Task: estimate the r2SCAN+rVV10 result for the rubidium lithium actinium antimonide RbLi2AcSb2 (space group P-3m1, #164).
Answer: nearest neighbours (Li–Sb) 2.80 Å, nearest neighbours (Ac–Sb) 3.43 Å and nearest neighbours (Rb–Li) 3.69 Å

Task: estimate the r2SCAN+U result for CaLaMnSnO6 (space group P1, #1).
Answer: nearest neighbours (Mn–O) 1.93 Å, nearest neighbours (Sn–O) 2.02 Å, nearest neighbours (Ca–O) 2.35 Å and nearest neighbours (La–O) 2.38 Å

Task: estimate the r2SCAN+U result for the magnesium iron oxide MgFe11O18 (space group P1, #1).
Answer: nearest neighbours (Fe–O) 1.88 Å and nearest neighbours (Mg–O) 2.00 Å

Task: estimate the r2SCAN+U+rVV10 result for the cobalt palladium oxide CoPd2O6 (space group P-31m, #162).
Answer: nearest neighbours (Co–O) 1.90 Å and nearest neighbours (Pd–O) 1.99 Å

Q: What does DFT (r2SCAN) give for Fe5GaAl4 intermetallic (space group P4/mmm, #123)?
A: The nearest neighbours (Al–Al) is 2.62 Å, the nearest neighbours (Fe–Fe) is 2.62 Å and the nearest neighbours (Ga–Ga) is 2.62 Å.

Q: What does DFT (r2SCAN) give for YPd7Zn5 (space group Imm2)?
A: The nearest neighbours (Pd–Zn) is 2.53 Å, the nearest neighbours (Zn–Zn) is 2.57 Å and the nearest neighbours (Y–Pd) is 2.95 Å.

Q: What does DFT (r2SCAN) give for SrPdPtGa2 (space group P4/nmm)?
A: The nearest neighbours (Pt–Ga) is 2.52 Å, the nearest neighbours (Pd–Ga) is 2.53 Å and the nearest neighbours (Sr–Pd) is 3.33 Å.

Q: What does r2SCAN+U give for the yttrium manganese fluoride YMnF5 (space group C2/c, #15)?
A: The nearest neighbours (Mn–F) is 2.06 Å and the nearest neighbours (Y–F) is 2.13 Å.

Q: What does DFT (r2SCAN) give for the iron cobalt boride Fe2CoB2 (space group P4/mbm, #127)?
A: The nearest neighbours (B–B) is 1.80 Å, the nearest neighbours (Fe–B) is 2.17 Å and the nearest neighbours (Co–B) is 2.19 Å.

Task: estimate the DFT (r2SCAN) result for Nb2SbO7F (space group Cmmm, #65).
Answer: nearest neighbours (Sb–O) 1.91 Å, nearest neighbours (Nb–O) 1.92 Å and nearest neighbours (Nb–F) 2.10 Å

Task: estimate the DFT (r2SCAN) result for Nb3Mo3SnSi (space group R3).
Answer: nearest neighbours (Nb–Mo) 2.49 Å, nearest neighbours (Nb–Si) 2.82 Å and nearest neighbours (Mo–Sn) 2.85 Å

Q: What does DFT (r2SCAN) give for Ca3La (space group P4/nmm)?
A: The nearest neighbours (La–La) is 3.71 Å and the nearest neighbours (Ca–Ca) is 3.87 Å.

Q: What does r2SCAN+U give for the cobalt gallium aluminum oxide CoGaAlO4 (space group P4_1, #76)?
A: The nearest neighbours (Ga–O) is 1.86 Å, the nearest neighbours (Al–O) is 1.90 Å and the nearest neighbours (Co–O) is 2.05 Å.

Q: What does DFT (r2SCAN) give for the magnesium zirconium nitride MgZr3N (space group Cmcm, #63)?
A: The nearest neighbours (Zr–N) is 2.23 Å and the nearest neighbours (Mg–Zr) is 3.02 Å.

Q: What does r2SCAN+rVV10 give for AuInS2 (space group Pccm)?
A: The nearest neighbours (Au–S) is 2.30 Å and the nearest neighbours (In–S) is 2.51 Å.

Task: estimate the DFT (r2SCAN) result for the scandium rhodium platinum silicide Sc2RhPt3Si4 (space group P-4m2, #115).
Answer: nearest neighbours (Pt–Si) 2.34 Å, nearest neighbours (Rh–Si) 2.42 Å and nearest neighbours (Sc–Si) 2.98 Å